Computed values

HSE06 hybrid DFT run on GaRhRuHf (F-43m, no. 216), under biaxial strain of +3% in the (001) plane finished: V/N = 15.7 A^3/atom
r2SCAN meta-GGA run on InPd4Sc5 (P4/mmm, no. 123) finished: Fermi-level DOS projected onto Sc 3d orbitals (per eV per Sc atom) = 0.71, Fermi-level DOS projected onto Pd 4d orbitals (per eV per Pd atom) = 0.19, Fermi-level DOS projected onto In 5s orbitals (per eV per In atom) = 0.028, Fermi-level DOS projected onto In 5p orbitals (per eV per In atom) = 0.29
DFT (PBEsol) run on Sc4LiB4O2N (P-3m1, no. 164) finished: bulk modulus K = 159 GPa
r2SCAN with HSE06 band edges run on NbLaNaKO5 (P4/nmm, no. 129), F substituting for O, 8j site at (0.02, 0.02, 0.68) (remark: further charges may be stable) finished: ZPL position for hole capture by a center of charge 0 = 3.80 eV, Franck-Condon shift dFC for capture of a hole by a center of charge 0 = 1.29 eV, mean energy of the phonons coupled to hole capture by a centre of charge 0 = 69 meV, lower limit of the Huang-Rhys parameter for hole capture at q = 0 = 18.8, Eem (radiative h⁺ capture, initial charge 0) = 2.51 eV
LDA+SOC run on CoPdSi (F-43m) finished: average DOS within approximately ±0.2 eV of the Fermi level = 0.633 states/eV per atom
r2SCAN meta-GGA run on FeMoV4 (P4/mmm, no. 123), (001) slab, outermost layer Mo, subsurface V finished: vacuum work function = 3.93 eV
r2SCAN shifted to the HSE06 gap run on SrAgC2O6 (C2/c, no. 15) finished: photon energy at which the direct absorption coefficient reaches 10 μm⁻¹ = 1.49 eV, maximum theoretical PV efficiency for a 0.5-micrometer-thick absorber (direct absorption only) = 29.4 %
r2SCAN+U run on AlMnTeO6 (C2/c, no. 15) finished: formation energy per atom = -1.99 eV/atom
r2SCAN+rVV10 run on NpPrO2I2 (P4mm, no. 99) finished: electric field gradient Vzz at O = 0.87 ×10²¹ V/m², O-site field-gradient asymmetry parameter = 0.11, magnitude of e²qQ/h at the O site = 0.536 MHz, highest zero-field quadrupole resonance frequency of the O nuclei = 0.160 MHz
HSE06 hybrid DFT run on PbHgP14 (Pnma, no. 62), S substituting for P, 8d site (0.14, 0.05, 0.14) finished: transition level (-1/+1) above Ev = 1.62 eV, transition level (-1/+1) below Ec = 0.42 eV
r2SCAN with HSE06 band edges run on AgYSrS3 (Pnma, no. 62), S vacancy, growth environment most conducive to this defect, lattice site 4c (0.12, 0.25, 0.87) (remark: further charges may be stable) finished: energy of defect formation with the Fermi level at the gap centre = 1.91 eV
DFT (PBEsol) run on GaPt8 (I4/mmm, no. 139), Ni substituting for Pt (next to 2 Ga and 10 Pt), 1 out of 24 (remark: doubtful) finished: total spin magnetic moment of the cell = 1.368 Bohr magnetons